Simulation summary

CrVO4-type GaPO4 (Cmcm) was studied in DFT-r2SCAN, where its volume of the conventional unit cell (Z = 4) equals 247.2 Å³ and its volume per atom equals 10.30 Å³.